Computed values

With HSE06+SOC, we obtain for electrons as charge carriers in MoN₂ [P6̄m2] a thermoelectric power at 300 K and a carrier density of 1e+18 cm⁻³ of -485 μV K⁻¹, a thermoelectric power at 300 K and a carrier density of 1e+19 cm⁻³ of -291 μV K⁻¹, a thermoelectric power at 300 K and a carrier density of 1e+20 cm⁻³ of -122 μV K⁻¹ and a thermoelectric power at 300 K and a carrier density of 1e+21 cm⁻³ of -44 μV K⁻¹. Calculations on holes in BiInO3 [Pcca] with r2SCAN+SOC yield a thermoelectric power at 300 K and a carrier density of 1e+18 cm⁻³ of 694 μV K⁻¹, a thermoelectric power at 300 K and a carrier density of 1e+19 cm⁻³ of 497 μV K⁻¹, a thermoelectric power at 300 K and a carrier density of 1e+20 cm⁻³ of 305 μV K⁻¹ and a thermoelectric power at 300 K and a carrier density of 1e+21 cm⁻³ of 140 μV K⁻¹.